Crystal	Space group	Method	Result
GdPdZn	#189	DFT (r2SCAN)	abs(CQ) for Zn 3.69 MHz; highest zero-field quadrupole resonance frequency of the Zn nuclei 0.980 MHz
Mg2Pt9Cu	P4/mmm	DFT (r2SCAN)	abs(CQ) for Cu 0.833 MHz; highest zero-field quadrupole resonance frequency of the Cu nuclei 0.416 MHz
RbHgInCl4	#11	r²SCAN+rVV10	abs(CQ) for In 154 MHz; highest zero-field quadrupole resonance frequency of the In nuclei 24.9 MHz
Pb2HIO6	#1	DFT (r2SCAN)	abs(CQ) for I 125 MHz; highest zero-field quadrupole resonance frequency of the I nuclei 36.9 MHz
AuICl2	Pnma	r²SCAN+rVV10	abs(CQ) for Cl 54.1 MHz; highest zero-field quadrupole resonance frequency of the Cl nuclei 27.3 MHz
FePS	#14	DFT (r2SCAN)	abs(CQ) for S 10.5 MHz; highest zero-field quadrupole resonance frequency of the S nuclei 5.54 MHz
Pd2Au3Bi2	#2	DFT (r2SCAN)	abs(CQ) for Bi 177 MHz; highest zero-field quadrupole resonance frequency of the Bi nuclei 27.8 MHz
Y6Ga2Al	#189	DFT (r2SCAN)	abs(CQ) for Al 3.00 MHz; highest zero-field quadrupole resonance frequency of the Al nuclei 0.900 MHz
CsSbTeO6	#149	DFT (r2SCAN)	abs(CQ) for Sb 59.3 MHz; highest zero-field quadrupole resonance frequency of the Sb nuclei 17.8 MHz; Vzz(Te) 3.23 ×10²¹ V/m²; quadrupole asymmetry parameter for tellurium 0.00; Vzz(O) 11.0 ×10²¹ V/m²; quadrupole asymmetry parameter for oxygen 0.84
Cs2Li2SrBr6	#12	r²SCAN+rVV10	abs(CQ) for Li 0.231 MHz; highest zero-field quadrupole resonance frequency of the Li nuclei 0.115 MHz; Vzz(Sr) -2.49 ×10²¹ V/m²; quadrupole asymmetry parameter for strontium 0.14; abs(CQ) for Sr 18.4 MHz; highest zero-field quadrupole resonance frequency of the Sr nuclei 3.06 MHz
Cs2NiPu3O12	P-1	r²SCAN+U	abs(CQ) for Ni 2.96 MHz; highest zero-field quadrupole resonance frequency of the Ni nuclei 1.57 MHz
TlMnSbCl6	#149	r²SCAN+U+rVV10	abs(CQ) for Cl 16.7 MHz; highest zero-field quadrupole resonance frequency of the Cl nuclei 9.44 MHz
SrMg2Ir	#63	DFT (r2SCAN)	abs(CQ) for Mg 8.80 MHz; highest zero-field quadrupole resonance frequency of the Mg nuclei 2.57 MHz
CsGaCr2O8	#12	DFT (r2SCAN)	abs(CQ) for Ga 4.55 MHz; highest zero-field quadrupole resonance frequency of the Ga nuclei 2.38 MHz; Vzz(Cr) 0.73 ×10²¹ V/m²; quadrupole asymmetry parameter for chromium 0.31; abs(CQ) for Cr 2.64 MHz; highest zero-field quadrupole resonance frequency of the Cr nuclei 1.34 MHz
La2In3Al2	#12	DFT (r2SCAN)	abs(CQ) for Al 7.05 MHz; highest zero-field quadrupole resonance frequency of the Al nuclei 1.96 MHz
EuMo6S8	#148	DFT (r2SCAN)	abs(CQ) for Mo 1.72 MHz; highest zero-field quadrupole resonance frequency of the Mo nuclei 0.468 MHz
Mg2RhAl4Ge2	#139	DFT (r2SCAN)	abs(CQ) for Ge 18.7 MHz; highest zero-field quadrupole resonance frequency of the Ge nuclei 3.12 MHz
C19H12O2S2	#15	r²SCAN+rVV10	abs(CQ) for S 27.9 MHz; highest zero-field quadrupole resonance frequency of the S nuclei 15.1 MHz
Ni3TiS4	P-43m	DFT (r2SCAN)	abs(CQ) for Ti 2.70 MHz; highest zero-field quadrupole resonance frequency of the Ti nuclei 0.564 MHz; Vzz(S) -8.96 ×10²¹ V/m²; quadrupole asymmetry parameter for sulfur 0.14; abs(CQ) for S 15.0 MHz; highest zero-field quadrupole resonance frequency of the S nuclei 7.54 MHz
Sr4NiCoFe2O12	#8	r²SCAN+U	abs(CQ) for Co 107 MHz; highest zero-field quadrupole resonance frequency of the Co nuclei 22.8 MHz
InSn2Bi	R3m	r²SCAN+rVV10	abs(CQ) for Bi 297 MHz; highest zero-field quadrupole resonance frequency of the Bi nuclei 49.5 MHz
Ni(N2H5)2(SO4)2	#2	r²SCAN+U+rVV10	abs(CQ) for S 1.93 MHz; highest zero-field quadrupole resonance frequency of the S nuclei 1.02 MHz
FrFeS2	#15	r²SCAN+rVV10	abs(CQ) for S 7.85 MHz; highest zero-field quadrupole resonance frequency of the S nuclei 3.94 MHz
Pd2ZnBi	#123	DFT (r2SCAN)	abs(CQ) for Zn 7.09 MHz; highest zero-field quadrupole resonance frequency of the Zn nuclei 2.13 MHz; Vzz(Bi) -1.28 ×10²¹ V/m²; quadrupole asymmetry parameter for bismuth 0.00; abs(CQ) for Bi 13.0 MHz; highest zero-field quadrupole resonance frequency of the Bi nuclei 2.17 MHz
Cr2Mn3Ga	P4/mmm	DFT (r2SCAN)	abs(CQ) for Ga 13.9 MHz; highest zero-field quadrupole resonance frequency of the Ga nuclei 6.97 MHz
La2MgGa	#63	DFT (r2SCAN)	abs(CQ) for Mg 2.79 MHz; highest zero-field quadrupole resonance frequency of the Mg nuclei 0.834 MHz; Vzz(Ga) 3.58 ×10²¹ V/m²; quadrupole asymmetry parameter for gallium 0.41; abs(CQ) for Ga 14.8 MHz; highest zero-field quadrupole resonance frequency of the Ga nuclei 7.59 MHz
TiZnAl6	#123	DFT (r2SCAN)	abs(CQ) for Zn 6.05 MHz; highest zero-field quadrupole resonance frequency of the Zn nuclei 1.81 MHz
ZrTi2ZnN	P4/mmm	DFT (r2SCAN)	abs(CQ) for Ti 56.7 MHz; highest zero-field quadrupole resonance frequency of the Ti nuclei 12.1 MHz; Vzz(Zn) 1.66 ×10²¹ V/m²; quadrupole asymmetry parameter for zinc 0.00; abs(CQ) for Zn 4.89 MHz; highest zero-field quadrupole resonance frequency of the Zn nuclei 1.47 MHz
Sr3CuMnO6	C2/c	r²SCAN+U	abs(CQ) for Mn 27.0 MHz; highest zero-field quadrupole resonance frequency of the Mn nuclei 7.76 MHz
KLaTi2O6	#15	DFT (r2SCAN)	abs(CQ) for La 19.2 MHz; highest zero-field quadrupole resonance frequency of the La nuclei 3.91 MHz; Vzz(Ti) -2.91 ×10²¹ V/m²; quadrupole asymmetry parameter for titanium 0.46; abs(CQ) for Ti 17.4 MHz; highest zero-field quadrupole resonance frequency of the Ti nuclei 3.65 MHz
C25H32F6NO2PRu	#1	r²SCAN+rVV10	abs(CQ) for Ru 64.2 MHz; highest zero-field quadrupole resonance frequency of the Ru nuclei 18.3 MHz; Vzz(P) 0.88 ×10²¹ V/m²; quadrupole asymmetry parameter for phosphorus 0.53
Rb4LiCu3F12	#139	DFT (r2SCAN)	abs(CQ) for Li 0.106 MHz; highest zero-field quadrupole resonance frequency of the Li nuclei 0.053 MHz